Computed values

When the copper gallium oxide Cu<sub>5</sub>GaO<sub>4</sub> (P4/mmm) is calculated with r²SCAN, the volume is 11.0 Å³/atom.

When the tungsten cobalt germanide WCoGe (Pnma) is calculated with PBEsol, the volume is 13.1 Å³/atom.